First-principles data

1. RaHgF5 (No. 71): r²SCAN magnetic moment 0.0 Bohr magnetons per atom
2. tritin tetroxide (No. 14): r2SCAN+rVV10 ratio of bulk to shear moduli (K/G) 1.22, longitudinal sound velocity 3.78 km s⁻¹, shear-wave speed cs 2.37 km s⁻¹, average speed of sound 2.61 km s⁻¹, Debye temperature (ΘD) 307 K, minimum lattice thermal conductivity κ_min 0.74 W m⁻¹ K⁻¹